Computed values

crystal; space group; theory; remark; result
trigonal beryllium tungstate; #152; r²SCAN; -; "conventional cell volume 262.8 Å³; number of formula units Z 3"
monoclinic Co7Li4O16; #4; PBEsol; -; "volume of the unit cell 508.9 Å³; number of formula units Z 2"
trigonal In2CaO2; #164; r²SCAN; -; unit cell volume (10 atoms) 171.3 Å³
cubic BiAu6Ba12; #204; r²SCAN; -; "unit cell volume 1569 Å³; number of atoms in the cell 38"
orthorhombic samarium tantalum oxynitride; #62; r²SCAN+rVV10; -; "conventional cell volume (20 atoms) 251.0 Å³; volume per atom 12.55 Å³"
trigonal AlBeThH; #156; r²SCAN; -; "cell volume V 63.32 Å³; number of formula units Z 1"
Sr2BiSbO6; C2/m; PBEsol; -; "cell volume 294.5 Å³; number of formula units Z 2"
hexagonal Pt2B; #194; SCAN; -; "unit cell volume 75.30 Å³; number of atoms in the cell 6; volume per atom 12.55 Å³"
Ga3Bi; Pbcm; r²SCAN+rVV10; -; unit cell volume (Z = 4) 367.4 Å³
tetragonal SnV2Ta; #123; r²SCAN; -; unit cell volume (4 atoms) 67.36 Å³
trigonal Al2Ta3Ti3C4; #156; PET-OMAD-S (machine-learned potential); -; "volume of the unit cell 152.2 Å³; number of formula units Z 1"
orthorhombic GaPdNiY2; #44; r²SCAN; -; unit-cell volume (Z = 2) 195.6 Å³
tetragonal Mn2V2Ti; #129; r²SCAN; -; "unit cell volume 138.2 Å³; number of atoms in the cell 10"
orthorhombic lanthanum scandium oxide; #74; PBEsol; -; "unit-cell volume 261.9 Å³; number of formula units Z 4"
orthorhombic divanadium pentoxide; #59; MACE-MPA-0 (machine-learned potential); doubtful: it relaxed to a cell whose proportions differ from the given one's by over 8%; "unit cell volume 200.8 Å³; number of formula units Z 2"
LaPd2As2; I4/mmm; revTPSS; -; conventional cell volume (10 atoms) 191.0 Å³
orthorhombic Co2ScBSi; #42; r²SCAN; -; "unit-cell volume 232.0 Å³; number of atoms in the cell 20"
Mg5TeSe4; I-4m2; HSEsol; -; volume of the conventional unit cell (20 atoms) 544.0 Å³
cubic NbTaNaKO6; #216; PBE; -; "volume of the unit cell 513.0 Å³; number of atoms in the cell 40; volume per atom 12.83 Å³"
CaScBi; I4/mmm; PBEsol; -; cell volume V (12 atoms) 335.6 Å³
Cd3ZnSSe3; P3m1; Stillinger-Weber (force field); -; unit cell volume (8 atoms) 204.3 Å³
trigonal Ni2LuMgP2; #164; r²SCAN; -; "unit cell volume 91.39 Å³; number of formula units Z 1"
B2 rubidium chloride; -; PET-OMAD-S (machine-learned potential); -; "unit cell volume 58.71 Å³; number of formula units Z 1; volume per atom 29.36 Å³"
hexagonal Ni3GeSe2; #194; BEEF-vdW; -; "volume of the unit cell 206.1 Å³; number of atoms in the cell 12; volume per atom 17.18 Å³"